{"compound": "Cu", "space_group": "Im-3m", "method": "r²SCAN", "remark": "elastically unstable", "single-crystal elastic constant C11 [GPa]": 157, "single-crystal elastic constant C12 [GPa]": 165, "single-crystal elastic constant C44 [GPa]": 112}
{"compound": "Ti5Co7", "space_group": "P-3m1, no. 164", "method": "r²SCAN", "volume per atom [A^3/atom]": 12.8}
{"compound": "La8NiRh5", "space_group": "I-4, no. 82", "method": "r²SCAN", "maximum ρλ over the transport axes [×10⁻¹⁶ Ω m²]": 32.2}
{"compound": "(100) ferrous sulphate surface", "space_group": "Pmn2_1, no. 31", "system": "8.9-Å-thick slab", "method": "HSE", "remark": "not the ground state", "calculated E_gap [eV]": 4.01}
{"compound": "barium iodate", "space_group": "C2/c, no. 15", "method": "r²SCAN", "single-crystal elastic constant C44 [GPa]": 19.6, "single-crystal elastic constant C55 [GPa]": 16.2, "single-crystal elastic constant C66 [GPa]": 23.0, "single-crystal elastic constant C15 [GPa]": 4.5, "single-crystal elastic constant C25 [GPa]": -4.8, "single-crystal elastic constant C35 [GPa]": 9.5}
{"compound": "Tl3RuO7", "space_group": "Pbam, no. 55", "method": "r²SCAN", "O 2p PDOS per atom integrated over occupied states": 4.8, "barycentre of the filled part of the O 2p band referenced to the Fermi energy [eV]": -3.19}
{"compound": "CoMnAlO4", "space_group": "P4_122, no. 91", "method": "r²SCAN", "TN [K]": 32, "mean-field ordering temperature [K]": 88, "Curie–Weiss temperature [K]": -120, "magnon bandwidth [meV]": 16, "spin-wave velocity along the fastest direction [km s⁻¹]": 5.2, "min. magnon speed [km s⁻¹]": 2.3}
{"compound": "Pb3PtS7Te", "space_group": "R3m, no. 160", "method": "GGA-PBEsol", "remark": "without LO-TO splitting", "top zone-centre optical mode [cm^-1]": 327}
{"compound": "La3Co4Si4", "space_group": "I-43m, no. 217", "method": "r²SCAN", "remark": "metallic, and in good metals electrons carry most of the heat", "Pugh's ductility index (B/G)": 1.62, "longitudinal elastic wave velocity (vl) [km s⁻¹]": 5.41, "vt [km s⁻¹]": 3.15, "average speed of sound [km s⁻¹]": 3.50, "θD [K]": 399, "minimum lattice thermal conductivity κ_min [W m-1 K-1]": 0.96}
{"compound": "Ca5Si2O8(CO3)", "space_group": "P21/c", "system": "Li on Ca's site, site 4e at 0.33 0.01 0.13", "method": "DD-RSH-CAM", "remark": "further charges may be stable", "E(-1/0) - E_VBM [eV]": 1.97, "E_CBM - E(-1/0) [eV]": 6.58}
{"compound": "RhIr2Ga4", "space_group": "I4/mmm, no. 139", "method": "r²SCAN", "volume per atom [A^3/atom]": 15.2}
{"compound": "LiMg2AlS4", "space_group": "I-42m, no. 121", "system": "temperature: 300", "method": "Boltzmann equation in PET-MAD, on a structure that the potential relaxed and DFT didn't", "fractional contribution of the wave-like channel to κph at T = 300 K from the BTE using a machine-learning potential (MLP) [%]": 1.04, "fractional four-phonon scattering rate Γ4/Γ_tot of heat-carrying phonons at 300 K from the Boltzmann transport equation (BTE) using an ML interatomic potential [%]": 8.7, "MFP below which phonons contribute 50% of κ_lat at 300 K (ML potential, BTE) [nm]": 102.5, "BTE-calculated a-axis lattice thermal conductivity κL at T = 300 K using a machine learning potential (MLP) [W m-1 K-1]": 18.11, "lattice thermal conductivity along the b axis at 300 K from the Boltzmann transport equation with a machine-learning potential [W m-1 K-1]": 18.11, "κL along c at 300 K (MLIP-BTE) [W m-1 K-1]": 21.47}
{"compound": "Co2NiAl4", "space_group": "R-3m, no. 166", "method": "r²SCAN", "450 nm reflectance [%]": 39, "550 nm reflectance [%]": 49, "633 nm reflectance [%]": 56, "650 nm reflectance [%]": 58}
{"compound": "Y2IrCuC", "space_group": "P4/mmm, no. 123", "system": "193Ir Mössbauer spectrum", "method": "r²SCAN", "Ir Mössbauer isomer shift with respect to iridium metal [mm/s]": 1.46}
{"compound": "CoRhIrPt", "space_group": "P4mm, no. 99", "method": "r²SCAN", "volume per atom [A^3/atom]": 13.6}
{"compound": "TaWS3Te", "space_group": "P3m1, no. 156", "method": "rVV10", "remark": "without LO-TO splitting", "top zone-centre optical mode [cm^-1]": 375}
{"compound": "Pb2SeTe", "space_group": "Pmmn, no. 59", "system": "antimony substitutional on tellurium (SbTe), 1/8 substitution", "method": "DFT-LDA", "remark": "doubtful: it includes the strain energy of another functional's geometry", "substitution energy E_sub [eV]": 1.01}
{"compound": "VNiRuRh", "space_group": "Pmmm", "method": "r²SCAN", "Bader partial charge averaged over V sites [e]": 1.22, "Bader partial charge averaged over Ni sites [e]": -0.17, "Bader partial charge averaged over Ru sites [e]": -0.42, "Bader partial charge averaged over Rh sites [e]": -0.63}
{"compound": "La3ScO6", "space_group": "Cmc2_1, no. 36", "method": "r²SCAN", "static εr": 17.8}
{"compound": "Zr5Sb3N", "space_group": "P6_3/mcm, no. 193", "method": "r²SCAN", "ħω_p (r²SCAN) [eV]": 2.47, "ρ(300 K) for 8 nm × 8 nm wire from r2SCAN [μΩ cm]": 88.1, "ρph(77 K) from Ziman's resistivity formula [μΩ cm]": 21.95, "electron transport lifetime τtr at 300 K (Drude model, r2SCAN) [fs]": 5.9, "temperature coefficient of resistivity (TCR) due to electron-phonon scattering at 300 K, calculated with r2SCAN [% per K]": 0.367, "r2SCAN electrical resistivity anisotropy ratio (max/min)": 2.74}
{"compound": "Y3CrPt12", "space_group": "P4/mmm, no. 123", "method": "r²SCAN", "nearest-neighbour bond length d(Cr–Pt) [angstrom]": 2.74, "nearest-neighbour Pt–Pt distance [angstrom]": 2.74, "nearest-neighbour bond length d(Y–Pt) [angstrom]": 2.87}
{"compound": "R3m GeTe(11-20) on Fm-3m NiO(100)", "method": "r²SCAN+rVV10 with HSE06 band edges", "VBO (GeTe − NiO) [eV]": 1.34, "CBO (GeTe − NiO) [eV]": -2.58}
{"compound": "Mg3Ag4Ga", "space_group": "I4/mmm", "method": "r²SCAN", "remark": "metallic, and in good metals electrons carry most of the heat", "Pugh's ductility index (B/G)": 2.54, "longitudinal elastic wave velocity (vl) [km s⁻¹]": 4.15, "vt [km s⁻¹]": 2.11, "average speed of sound [km s⁻¹]": 2.36, "θD [K]": 271, "minimum lattice thermal conductivity κ_min [W m-1 K-1]": 0.69}
{"compound": "Al2Se3S2", "space_group": "Cm, no. 8", "system": "[010] axis strained uniaxially by +1%", "method": "optB88-vdW", "directionally averaged hole effective mass (harmonic mean) [m_e]": 2.530}
{"compound": "Li4Mg2GaAl", "space_group": "R3m", "method": "r²SCAN", "ħω_p (r²SCAN) [eV]": 5.42, "ρ(300 K) for 8 nm × 8 nm wire from r2SCAN [μΩ cm]": 28.1, "electrical resistivity due to phonon scattering at 77 K, calculated with Ziman's formula and the r2SCAN functional [μΩ cm]": 1.81, "electron transport lifetime τtr at 300 K (Drude model, r2SCAN) [fs]": 13.9, "temperature coefficient of resistivity (TCR) due to electron-phonon scattering at 300 K, calculated with r2SCAN [% per K]": 0.376, "r2SCAN electrical resistivity anisotropy ratio (max/min)": 1.19}
{"compound": "Cr5Mo2", "space_group": "I4/mmm, no. 139", "method": "PET-OMat-S (machine-learned potential)", "lowest ω_opt(Γ) (< 0 if imaginary) [cm^-1]": 99.46}
{"compound": "InGa3Te3S", "space_group": "P3m1, no. 156", "system": "pressurized to 1.5 GPa", "method": "TASK", "calculated E_gap [eV]": 1.17}
{"compound": "cubic CuBr (110)/tetragonal AlGaAs2 (100) [zincblende (110)]", "method": "r²SCAN+rVV10", "remark": "not checked against measurements", "VBO (CuBr − AlGaAs2) [eV]": 0.08, "CBO (CuBr − AlGaAs2) [eV]": -0.43}
{"compound": "Cu2MnGaSe4", "space_group": "I-4", "system": "at 300 K", "method": "r²SCAN", "phonon frequency at which cumulative κ_lat reaches 50% of the total [cm^-1]": 33, "phonon frequency at which cumulative κ_lat reaches 90% of the total [cm^-1]": 79}
{"compound": "Ce2OBr3", "space_group": "C2/m", "method": "r²SCAN+rVV10", "E above hull [meV atom⁻¹]": 16, "cohesive energy (E_coh) [eV/atom]": 5.25, "density [g/cm³]": 5.43}
{"compound": "(11-20) Sr2PtAl surface", "space_group": "R3m, no. 160", "system": "4.3-Å-thick slab", "method": "MS-B86bl", "work function φ [eV]": 2.40}
{"compound": "Li2MgBr4", "space_group": "Cmmm, no. 65", "method": "HSE", "clamped-ion dielectric permittivity ε(∞)": 3.16, "refractive index": 1.78, "birefringence magnitude": 0.036, "normal-incidence reflectivity from ε∞": 0.078, "electronic polarizability αe [Å³ per formula unit]": 16.6}